First-principles data

According to r²SCAN, LiCaBO3 (P-6c2, no. 188) has a conventional cell volume of 136.3 Å³ and a number of atoms in the cell of 12.
At the HSE06 level, CoIrPt4Al8 (C2/m, no. 12) shows a conventional cell volume (28 atoms) of 414.3 Å³.
According to r²SCAN, Au4SnP10 (R3m) has a conventional cell volume (hexagonal axes, 45 atoms) of 880.6 Å³.
At the PET-OMAD-S (machine-learned potential) level, Al2B3N4As (Imm2, no. 44) shows a conventional cell volume of 180.8 Å³ and a number of atoms in the cell of 20.
According to r²SCAN, Ba2NiWO6 (Fm-3m) has a conventional cell volume of 526.4 Å³ and a number of formula units Z of 4.
According to SevenNet-l3i5+D3(BJ) (machine-learned potential), Ta2O5 (Pmmn, no. 59) has a conventional cell volume of 196.3 Å³ and a number of formula units Z of 2.
According to r²SCAN, FeSn8 (P-62m) has a conventional cell volume (9 atoms) of 225.8 Å³.
At the PBEsol level, InGa2Al3As4BiSb (Cm, no. 8) shows a conventional cell volume of 623.0 Å³ and a number of formula units Z of 2.
At the PET-MAD-S 1.6 (machine-learned potential) level, Ge5Si11 (Pm, no. 6) shows a conventional cell volume (16 atoms) of 335.0 Å³ and a volume per atom of 20.94 Å³.
At the PBE+D3 level, Cd3HgTe4 (P-43m, no. 215) shows a conventional cell volume of 282.3 Å³ and a number of formula units Z of 1.
According to PET-OMat-S (machine-learned potential), MnCoSn (Cmcm, no. 63) has a conventional cell volume (Z = 4) of 178.1 Å³ and a volume per atom of 14.84 Å³.
According to r²SCAN+rVV10, Rb2TiAt6 (Fm-3m) has a conventional cell volume of 1554 Å³ and a number of atoms in the cell of 36.
At the r²SCAN+SOC level, TiW2 (I4/mmm, no. 139) shows a conventional cell volume (6 atoms) of 95.60 Å³.
According to MACE-MPA-0 (machine-learned potential), Hg4SSeTe2 (P3m1, no. 156) has a conventional cell volume (8 atoms) of 264.5 Å³.
According to r²SCAN, La2PtO5 (C2/m, no. 12) has a conventional cell volume of 494.4 Å³ and a number of formula units Z of 4.
At the HSE06 level, Co4B6O13 (I-43m, no. 217) shows a conventional cell volume (46 atoms) of 417.2 Å³.
According to PBEsol, MgZnO2 (Pmn21, no. 31) has a conventional cell volume (8 atoms) of 99.02 Å³ and a volume per atom of 12.38 Å³.
According to r²SCAN, ZrMn4Si2 (P42/mnm, no. 136) has a conventional cell volume of 198.5 Å³, a number of formula units Z of 2 and a volume per atom of 14.18 Å³.
According to WC, TiZnCd2 (P4/mmm, no. 123) has a conventional cell volume (Z = 1) of 69.96 Å³.
According to r²SCAN, AgScS2 (R-3m, no. 166) has a conventional cell volume (hexagonal axes, 12 atoms) of 233.3 Å³.
According to PET-OMAD-S (machine-learned potential), MoW8Ir3Pt3Al9 (P1, no. 1) has a conventional cell volume (24 atoms) of 357.3 Å³ and a volume per atom of 14.89 Å³.
At the GFN1-xTB (tight binding) level, In3Al2NAs4 (R3m, no. 160) shows a conventional cell volume (hexagonal axes, Z = 3) of 670.6 Å³.
At the PET-OMat-S (machine-learned potential) level, Au3Zn5Cu3 (Cm, no. 8) shows a conventional cell volume (22 atoms) of 322.7 Å³ and a volume per atom of 14.67 Å³.
According to PET-OMat-S (machine-learned potential), MnCuGa (P-6m2, no. 187) has a conventional cell volume of 40.58 Å³ and a number of atoms in the cell of 3.
At the vdW-DF-cx level, K2Sr8Te9 (R-3m, no. 166) shows a conventional cell volume (hexagonal axes) of 2111 Å³, a number of atoms in the cell of 57 and a volume per atom of 37.04 Å³.
At the r²SCAN level, MnNb15O11 (P4/mmm) shows a conventional cell volume of 366.9 Å³ and a number of formula units Z of 1.
At the PBE level, Co4HfZrSi4 (Cmmm) shows a conventional cell volume of 268.9 Å³ and a number of formula units Z of 2.
At the r²SCAN level, K3BiAs6Se12 (P-3, no. 147) shows a conventional cell volume (22 atoms) of 662.2 Å³ and a volume per atom of 30.10 Å³.
At the EAM (force field) level, ZrMoCo6 (Pmm2, no. 25) shows a conventional cell volume of 100.5 Å³ and a number of formula units Z of 1.
At the PBEsol level, K2AuBiI6 (Fm-3m, no. 225) shows a conventional cell volume (Z = 4) of 1661 Å³ and a volume per atom of 41.52 Å³.
At the r²SCAN level, MgCd2CuS4 (P3m1, no. 156) shows a conventional cell volume of 181.0 Å³, a number of atoms in the cell of 8 and a volume per atom of 22.62 Å³.
According to rMS-RPBEl, PbHfO3 (R3m, no. 160) has a conventional cell volume (hexagonal axes, 15 atoms) of 218.2 Å³.